Calculated properties

Q: What does DFT-r2SCAN give for Cs3GdV2O8 (space group P-3m1, no. 164)?
A: The energy of formation is -2.77 eV/atom.

Q: What does r²SCAN+U give for Li2WSi2O7 (space group P-1, no. 2)?
A: The computed least direct gap is 2.13 eV and the computed band gap with spin-orbit coupling is 2.07 eV.

Q: What does DFT-PBEsol give for K3Cd2Cl7 (space group I4/mmm, no. 139)?
A: The volume is 28.3 Å³/atom.

Task: estimate the DFT-r2SCAN result for Ag2HfS3 (space group Cmce, no. 64).
Answer: electron density of states mass 1.8 m_e, effective density of conduction states at 300 K 6.2e+19 per cm³, distance to the next conduction band 0.00 eV, hole mass 0.60 m_e, hole density of states mass 0.86 m_e and effective density of valence states at 300 K 2e+19 per cm³

Q: What does DFT-r2SCAN give for TlPuV2O8 (space group C2/m, no. 12)?
A: The nearest neighbours (V–O) is 1.61 Å, the nearest neighbours (Pu–O) is 2.11 Å and the nearest neighbours (Tl–O) is 2.92 Å.

Q: What does DFT-HSE06 give for Cl_I (next to 1 Ge) in K2HgGeI6 (space group R3, no. 146) (1 in 24)?
A: The computed widest gap near the Fermi level is 2.873 eV and the computed gap between filled and empty levels is 2.873 eV.

Task: estimate the DFT-r2SCAN result for ordered Nb3In0.5Ga0.5 (space group R-3, no. 148).
Answer: states at the Fermi level 1.26 per eV per atom

Task: estimate the DFT-r2SCAN result for IrSn2 (space group Fm-3m) (at 300 K).
Answer: cubic forces at classical thermal displacements percent of harmonic 20, four phonon percent of heat carrying phonons scattering 8 and tunnelling percent of conductivity 2

Task: estimate the DFT-HSE06 result for a SrZrSe3(101) slab (space group Pnma, no. 62) (Se termination above Sr, from the bulk band edges).
Answer: surface ionization energy 5.50 eV

Q: What does r²SCAN with the coupling to phonons give for PSe2 (space group P-3m1, no. 164) (spin-orbit: if heavy)?
A: The Sommerfeld coefficient γ in r2SCAN, with any correction for spin-orbit coupling is 4.81 mJ/(mol K²).

Q: What does DFT-r2SCAN give for Fe5Si (space group P-3m1)?
A: The interband ε2 (3 eV) is 14 and the interband ε2 (5 eV) is 6.4.

Task: estimate the DFT-r2SCAN result for Na2Sc2Sb2O (space group I4/mmm, no. 139).
Answer: shear modulus 29 GPa and Young's modulus 74 GPa